1. Ti3WRh2 [P4/mmm]: r2SCAN single-crystal elastic constant C11 289 GPa, single-crystal elastic constant C12 199 GPa, single-crystal elastic constant C13 130 GPa, single-crystal elastic constant C33 340 GPa, single-crystal elastic constant C44 66.7 GPa, single-crystal elastic constant C66 76.6 GPa
2. SnIrSr [C2/m]: r2SCAN single-crystal elastic constant C44 24.5 GPa, single-crystal elastic constant C55 23.7 GPa, single-crystal elastic constant C66 43.4 GPa, single-crystal elastic constant C15 5.1 GPa, single-crystal elastic constant C25 14.0 GPa, single-crystal elastic constant C35 -8.3 GPa
3. Ag4RhY5 [P4/mmm]: r2SCAN single-crystal elastic constant C11 116 GPa, single-crystal elastic constant C12 62.1 GPa, single-crystal elastic constant C13 60.4 GPa, single-crystal elastic constant C33 113 GPa, single-crystal elastic constant C44 29.2 GPa, single-crystal elastic constant C66 32.1 GPa
4. BaAgAuZn [R3m]: r2SCAN single-crystal elastic constant C11 91.1 GPa, single-crystal elastic constant C12 44.0 GPa, single-crystal elastic constant C13 30.0 GPa, single-crystal elastic constant C33 66.2 GPa, single-crystal elastic constant C44 15.7 GPa, single-crystal elastic constant C14 2.7 GPa